DFT results

CdMg2ZnO4 [Amm2, #38] / MACE-MPA-0 (machine-learned potential) / volume of the conventional unit cell: 224.2 Å³ / number of formula units Z: 2 / volume per atom: 14.01 Å³
YMnNiGe2 [I-4m2, #119] / r2SCAN / volume of the conventional unit cell (10 atoms): 169.2 Å³ / volume per atom: 16.92 Å³
B2 NiMn / PBEsol / volume of the conventional unit cell: 23.63 Å³ / number of formula units Z: 1
Cu2TaNbO6 [C2/m] / r²SCAN+U / volume of the conventional unit cell: 549.2 Å³ / number of atoms in the cell: 40
BaO3 [Aea2, #41] / r²SCANh / volume of the conventional unit cell: 267.0 Å³ / number of atoms in the cell: 16 / volume per atom: 16.69 Å³
Cd5SSeTe3 [R3m, #160] / r2SCAN / volume of the conventional unit cell (hexagonal axes): 955.4 Å³ / number of formula units Z: 3
Cd8Al [I4/mmm] / r²SCAN-L / volume of the conventional unit cell: 390.6 Å³ / number of atoms in the cell: 18 / volume per atom: 21.70 Å³
alpha-tin monosulfide / PET-OMAD-S (machine-learned potential) (remark: doubtful: it relaxed to a cell whose proportions differ from the given one's by over 8%) / volume of the conventional unit cell: 185.6 Å³ / number of formula units Z: 4